Simulation summary

crystal & symmetry & case & method & remark & surface energy [J m-2] \\
\hline
CoCaN$_3$ (0 0 1) surface & C2/m & outermost layer N, subsurface N & DFT (r2SCAN) & - & 0.52 \\
HfTe3 & P21/m & (10-3) surface & r2SCAN+rVV10 & - & 0.30 \\
WNb$_2$B$_2$ (1 1 0) surface & P4/mbm & - & DFT (r2SCAN) & - & 3.63 \\
Al$_3$CuAs$_2$Se$_2$ (0 0 1) surface & P$\bar{4}$m2 & outermost layer half a plane of Cu, subsurface Se & DFT (r2SCAN) & - & 0.32 \\
N3SO2F & Cc & (13-1) surface & r2SCAN+rVV10 & - & 0.21 \\
NiPtCo$_2$Fe$_2$ (11$\bar{2}$0) surface & P$\bar{3}$m1 & 8.1 Å film & DFT (LDA) & doubtful: it includes the strain energy of another functional's geometry & 2.80 \\
Sn$_{12}$CuAu$_6$ (0001) surface & R$\bar{3}$ & 7.6 Å film & r2SCAN+rVV10 & - & 0.59 \\
WSc$_2$O$_6$ (10$\bar{1}$2) surface & P321 & - & DFT (r2SCAN) & - & 1.16 \\
2H-CuYO$_2$ (10$\bar{1}$0) surface & - & outermost layer CuO$_2$, subsurface 2 Y & DFT (r2SCAN) & - & 0.88 \\
AgGaSe2 & Pmn21 & (010) surface, ending in Se over Ag & r2SCAN+rVV10 & - & 0.37 \\
A15 AuV$_3$ (1 1 0) surface & - & outermost layer half a plane of Au, subsurface V & DFT (r2SCAN) & - & 2.43 \\
MnCrSi$_2$ (1 0 $\bar{1}$) surface & P2$_1$ & - & r2SCAN+rVV10 & - & 2.30 \\
CrVO4-type GaPO4 & Cmcm & (112) surface & DFT (r2SCAN) & - & 0.58 \\
Cr$_6$Ti$_3$Zr$_3$Ge$_5$Si (10$\bar{1}$0) surface & P$\bar{6}$2m & - & DFT (r2SCAN) & - & 2.23 \\
AlGaO$_3$ (01$\bar{1}$2) surface & R32 & outermost layer 2 O, subsurface GaAl & DFT (r2SCAN) & - & 1.71 \\
SnZrTe$_3$ (1 0 1) surface & Fddd & - & DFT (r2SCAN) & - & 0.19 \\